Computed values

| Formula | Symmetry | System | Functional | Surface electron affinity [eV] |
|---|---|---|---|---|
| Ag2InBSe4 | I-4 | (101) surface, ending in Se over B, Se and In, from the bulk band edges | DFT-HSE06 | 4.6 |
| (0001)-oriented GeSb₄Te₆S surface | P3̄m1 | Te-terminated, with Sb and Te beneath, from the bulk band edges | DFT-HSE06 | 4.2 |
| (010)-oriented NbBi₃O₇ surface | C222₁ | terminated by O (out of 4 O), with 2 Bi, 3 O (out of 4 O) and 2 O beneath, from the bulk band edges | DFT-HSE06 | 2.4 |
| (112̄0)-oriented Cu₂CaSrAs₂ surface | P3̄m1 | 6.3 Å film | DFT-HSE06 | 3.5 |